Formula & Space group & Functional & Volume of the unit cell [Å³] & Number of formula units Z \\
\hline
Sc-Hf-Al compound ScHfAl$_4$ & F-43m & HSE06 & 421.5 & 4 \\